Computed values

When cubic Cs2MnGeBr6 in Fm-3m is calculated with r2SCAN+U+rVV10, the energy above hull is 26 meV/atom and the density is 4.50 g/cm³. When orthorhombic La7ZnP2 in Pmc21 is calculated with r2SCAN+rVV10, the nearest neighbours (La–P) is 2.97 Å and the nearest neighbours (La–Zn) is 3.23 Å. When a Ca_i center in orthorhombic Ca2ZrO4 in Pbam (optimal growth conditions for forming the defect) is calculated with r2SCAN with HSE06 band edges (remark: further charges may be stable), the formation energy with Fermi level at valence band top (charge +2) is -4.46 eV and the formation energy with Fermi level at valence band top (charge 0) is 5.17 eV. When orthorhombic Y2ScNi in Pnma is calculated with r2SCAN, the volume is 24.4 Å³/atom. When monoclinic CsBaSiO3(OH) in P21 is calculated with r2SCAN, the mean Bader basin volume (Cs) is 34.8 Å³, the mean Bader basin volume (Ba) is 27.2 Å³, the mean Bader basin volume (H) is 1.3 Å³, the mean Bader basin volume (Si) is 2.9 Å³ and the mean Bader basin volume (O) is 18.3 Å³. When P3112 V6C5(0001) on Fm-3m Cu(111) is calculated with r2SCAN+rVV10, the work of separation is 4.04 J/m², the shortest distance across is 1.94 Å and the contact potential is 0.576 eV. When tetragonal CdIn4I6 in P4/mnc is calculated with r2SCAN+rVV10, the mean on site force constant (Cd) is 56 N/m, the mean on site force constant (In) is 16 N/m and the mean on site force constant (I) is 38 N/m. We ran r2SCAN on tetragonal MgCo2In5 in P42/m and found that its log moment slope with log volume is 1.66 and its hydrostatic bulk modulus is 80.5 GPa.